According to r2SCAN with HSE06's shift, amorphous Si56H44 at 1.948 g/cm³ (remark: a learned potential made the glass; this method failed a lab check: refractive index) has an index of refraction (n) for 633 nm light of 3.211.
At the r2SCAN with HSE06's shift level, amorphous Zn0.36Ga0.25Hf0.25Sn0.14O1.52 (remark: a learned potential made the glass) shows an index of refraction (n) for 633 nm light of 2.002.